LaTe3 [Cmcm, orthorhombic]; r2SCAN+rVV10; principal EFG component V_zz at the La site: 2.40 ×10²¹ V/m²; EFG asymmetry parameter η at the La site: 0.03; La NQCC (absolute value): 12.0 MHz; highest La NQR frequency: 2.56 MHz
Y2Rh5AgGe2 [P4/mbm]; r²SCAN; principal EFG component V_zz at the Y site: -4.48 ×10²¹ V/m²; EFG asymmetry parameter η at the Y site: 0.41; principal EFG component V_zz at the Ag site: 0.37 ×10²¹ V/m²; EFG asymmetry parameter η at the Ag site: 0.00; principal EFG component V_zz at the Ge site: -3.62 ×10²¹ V/m²; EFG asymmetry parameter η at the Ge site: 0.51
Rh5Pt12Ag [C2/m, monoclinic]; r²SCAN; principal EFG component V_zz at the Ag site: 1.54 ×10²¹ V/m²; EFG asymmetry parameter η at the Ag site: 0.90
Y2NiAl7 [I41md, tetragonal]; r²SCAN; principal EFG component V_zz at the Ni site: 0.52 ×10²¹ V/m²; EFG asymmetry parameter η at the Ni site: 0.64; Ni NQCC (absolute value): 2.03 MHz; highest Ni NQR frequency: 1.08 MHz
Fr2LiYI6 [Fm-3m, cubic]; r2SCAN+rVV10; principal EFG component V_zz at the Fr site: 0.00 ×10²¹ V/m²; principal EFG component V_zz at the Li site: 0.00 ×10²¹ V/m²; principal EFG component V_zz at the Y site: 0.00 ×10²¹ V/m²; principal EFG component V_zz at the I site: 16.9 ×10²¹ V/m²; EFG asymmetry parameter η at the I site: 0.00; I NQCC (absolute value): 282 MHz
Cs4NaNp3O12 [I4/mmm, tetragonal]; r2SCAN+U; principal EFG component V_zz at the Cs site: 7.18 ×10²¹ V/m²; EFG asymmetry parameter η at the Cs site: 0.13; Cs NQCC (absolute value): 0.595 MHz; highest Cs NQR frequency: 0.127 MHz; principal EFG component V_zz at the Na site: -0.049 ×10²¹ V/m²; EFG asymmetry parameter η at the Na site: 0.00
Cs3AgHg2Cl8 [P-3m1, trigonal]; r2SCAN+rVV10; principal EFG component V_zz at the Ag site: -2.65 ×10²¹ V/m²; EFG asymmetry parameter η at the Ag site: 0.00
C28H24CoN4O10 [P-1, triclinic]; r2SCAN+rVV10; principal EFG component V_zz at the Co site: -11.7 ×10²¹ V/m²; EFG asymmetry parameter η at the Co site: 0.88; Co NQCC (absolute value): 119 MHz; highest Co NQR frequency: 23.4 MHz
MgZr6Zn2 [C2/m, monoclinic]; r²SCAN; principal EFG component V_zz at the Mg site: -0.83 ×10²¹ V/m²; EFG asymmetry parameter η at the Mg site: 0.21; Mg NQCC (absolute value): 4.01 MHz; highest Mg NQR frequency: 1.19 MHz; principal EFG component V_zz at the Zn site: 3.06 ×10²¹ V/m²; EFG asymmetry parameter η at the Zn site: 0.99
MgPd14Ga [P4/mmm, tetragonal]; r²SCAN; principal EFG component V_zz at the Mg site: -0.17 ×10²¹ V/m²; EFG asymmetry parameter η at the Mg site: 0.00; Mg NQCC (absolute value): 0.802 MHz; highest Mg NQR frequency: 0.240 MHz; principal EFG component V_zz at the Ga site: -1.01 ×10²¹ V/m²; EFG asymmetry parameter η at the Ga site: 0.00
Fe2Co4Zn2C [I4/mmm, tetragonal]; r²SCAN; principal EFG component V_zz at the Fe site: -5.11 ×10²¹ V/m²; EFG asymmetry parameter η at the Fe site: 0.00; principal EFG component V_zz at the Co site: 4.37 ×10²¹ V/m²; EFG asymmetry parameter η at the Co site: 0.18; Co NQCC (absolute value): 44.3 MHz; highest Co NQR frequency: 9.47 MHz
SrCuSbSe3 [P21/m, monoclinic]; r2SCAN+rVV10; principal EFG component V_zz at the Sr site: 1.79 ×10²¹ V/m²; EFG asymmetry parameter η at the Sr site: 0.65; Sr NQCC (absolute value): 13.2 MHz; highest Sr NQR frequency: 2.12 MHz; principal EFG component V_zz at the Cu site: 1.93 ×10²¹ V/m²; EFG asymmetry parameter η at the Cu site: 0.25
Ag2Te3 [Immm, orthorhombic]; r2SCAN+rVV10; principal EFG component V_zz at the Ag site: 6.37 ×10²¹ V/m²; EFG asymmetry parameter η at the Ag site: 0.03
BaSnGeO5 [C2/c, monoclinic]; r²SCAN; principal EFG component V_zz at the Ge site: -1.79 ×10²¹ V/m²; EFG asymmetry parameter η at the Ge site: 0.65; Ge NQCC (absolute value): 8.50 MHz; highest Ge NQR frequency: 1.37 MHz
HfTa2Fe3 [P4/mmm, tetragonal]; r²SCAN; principal EFG component V_zz at the Hf site: -10.6 ×10²¹ V/m²; EFG asymmetry parameter η at the Hf site: 0.00; Hf NQCC (absolute value): 865 MHz; highest Hf NQR frequency: 185 MHz; principal EFG component V_zz at the Ta site: 8.00 ×10²¹ V/m²; EFG asymmetry parameter η at the Ta site: 0.00
LaPtAu4 [R3m, rhombohedral]; r²SCAN; principal EFG component V_zz at the La site: 2.67 ×10²¹ V/m²; EFG asymmetry parameter η at the La site: 0.00; La NQCC (absolute value): 13.3 MHz; highest La NQR frequency: 2.85 MHz
SiTeCl [C2/m, monoclinic]; r2SCAN+rVV10; principal EFG component V_zz at the Si site: -3.30 ×10²¹ V/m²; EFG asymmetry parameter η at the Si site: 0.47; principal EFG component V_zz at the Te site: -59.3 ×10²¹ V/m²; EFG asymmetry parameter η at the Te site: 0.45; principal EFG component V_zz at the Cl site: 19.8 ×10²¹ V/m²; EFG asymmetry parameter η at the Cl site: 0.00
LaRh2Ga2 [P4/nmm, tetragonal]; r²SCAN; principal EFG component V_zz at the La site: -0.75 ×10²¹ V/m²; EFG asymmetry parameter η at the La site: 0.00; La NQCC (absolute value): 3.75 MHz; highest La NQR frequency: 0.804 MHz
La2BiNF [I-4m2]; r²SCAN; principal EFG component V_zz at the La site: -11.1 ×10²¹ V/m²; EFG asymmetry parameter η at the La site: 0.64; La NQCC (absolute value): 55.4 MHz; highest La NQR frequency: 11.4 MHz; principal EFG component V_zz at the Bi site: -75.4 ×10²¹ V/m²; EFG asymmetry parameter η at the Bi site: 0.00
AgHf2(PO4)3 [R-3c]; r²SCAN; principal EFG component V_zz at the Ag site: -3.90 ×10²¹ V/m²; EFG asymmetry parameter η at the Ag site: 0.00; principal EFG component V_zz at the Hf site: -1.64 ×10²¹ V/m²; EFG asymmetry parameter η at the Hf site: 0.00; Hf NQCC (absolute value): 133 MHz; highest Hf NQR frequency: 28.6 MHz
ScAgZn14 [Amm2, orthorhombic]; r²SCAN; principal EFG component V_zz at the Sc site: -0.72 ×10²¹ V/m²; EFG asymmetry parameter η at the Sc site: 0.56; Sc NQCC (absolute value): 3.85 MHz; highest Sc NQR frequency: 0.797 MHz; principal EFG component V_zz at the Ag site: -3.80 ×10²¹ V/m²; EFG asymmetry parameter η at the Ag site: 0.32
CsRbNaSb [P-3m1, trigonal]; r2SCAN+rVV10; principal EFG component V_zz at the Sb site: -1.79 ×10²¹ V/m²; EFG asymmetry parameter η at the Sb site: 0.00; Sb NQCC (absolute value): 23.5 MHz; highest Sb NQR frequency: 7.06 MHz
YbBiGeO5 [Pbca]; r²SCAN; principal EFG component V_zz at the Bi site: -51.0 ×10²¹ V/m²; EFG asymmetry parameter η at the Bi site: 0.11; Bi NQCC (absolute value): 520 MHz; highest Bi NQR frequency: 86.7 MHz; principal EFG component V_zz at the Ge site: -3.85 ×10²¹ V/m²; EFG asymmetry parameter η at the Ge site: 0.82
Ta2V3B2 [C2/m, monoclinic]; r²SCAN; principal EFG component V_zz at the Ta site: -5.64 ×10²¹ V/m²; EFG asymmetry parameter η at the Ta site: 0.87; Ta NQCC (absolute value): 432 MHz; highest Ta NQR frequency: 85.1 MHz; principal EFG component V_zz at the B site: 0.28 ×10²¹ V/m²; EFG asymmetry parameter η at the B site: 0.35
Sc3Pd2AuIn3 [P-62m, hexagonal]; r²SCAN; principal EFG component V_zz at the Sc site: 1.28 ×10²¹ V/m²; EFG asymmetry parameter η at the Sc site: 0.52; Sc NQCC (absolute value): 6.82 MHz; highest Sc NQR frequency: 1.42 MHz; principal EFG component V_zz at the Pd site: 15.0 ×10²¹ V/m²; EFG asymmetry parameter η at the Pd site: 0.00
Bi3SbS6 [P21/m, monoclinic]; r2SCAN+rVV10; principal EFG component V_zz at the Sb site: -19.2 ×10²¹ V/m²; EFG asymmetry parameter η at the Sb site: 0.19; Sb NQCC (absolute value): 252 MHz; highest Sb NQR frequency: 75.0 MHz
KYGeCl6 [P-31c, trigonal]; r2SCAN+rVV10; principal EFG component V_zz at the K site: -0.016 ×10²¹ V/m²; EFG asymmetry parameter η at the K site: 0.00; K NQCC (absolute value): 0.023 MHz; highest K NQR frequency: 0.011 MHz; principal EFG component V_zz at the Y site: 0.77 ×10²¹ V/m²; EFG asymmetry parameter η at the Y site: 0.00
CuSbS2 [Pnma, orthorhombic]; r2SCAN+rVV10; principal EFG component V_zz at the Cu site: -2.71 ×10²¹ V/m²; EFG asymmetry parameter η at the Cu site: 0.49; Cu NQCC (absolute value): 14.4 MHz; highest Cu NQR frequency: 7.49 MHz; principal EFG component V_zz at the Sb site: -13.3 ×10²¹ V/m²; EFG asymmetry parameter η at the Sb site: 0.36
Fe2CrO4 [P41, tetragonal]; r2SCAN+U; principal EFG component V_zz at the Cr site: 0.72 ×10²¹ V/m²; EFG asymmetry parameter η at the Cr site: 0.80; Cr NQCC (absolute value): 2.61 MHz; highest Cr NQR frequency: 1.44 MHz
ZrMn3Rh4 [Im-3m, cubic]; r²SCAN; principal EFG component V_zz at the Zr site: 0.00 ×10²¹ V/m²; principal EFG component V_zz at the Mn site: 0.59 ×10²¹ V/m²; EFG asymmetry parameter η at the Mn site: 0.00; Mn NQCC (absolute value): 4.69 MHz; highest Mn NQR frequency: 1.41 MHz; principal EFG component V_zz at the Rh site: 8.41 ×10²¹ V/m²
MnPt9Ga2 [P4/mmm, tetragonal]; r²SCAN; principal EFG component V_zz at the Ga site: -0.06 ×10²¹ V/m²; EFG asymmetry parameter η at the Ga site: 0.00; Ga NQCC (absolute value): 0.231 MHz; highest Ga NQR frequency: 0.116 MHz
CsRb2Cu2Cl6 [C2/m, monoclinic]; r2SCAN+U+rVV10; principal EFG component V_zz at the Cs site: -6.31 ×10²¹ V/m²; EFG asymmetry parameter η at the Cs site: 0.05; Cs NQCC (absolute value): 0.524 MHz; highest Cs NQR frequency: 0.112 MHz; principal EFG component V_zz at the Rb site: -1.60 ×10²¹ V/m²; EFG asymmetry parameter η at the Rb site: 0.33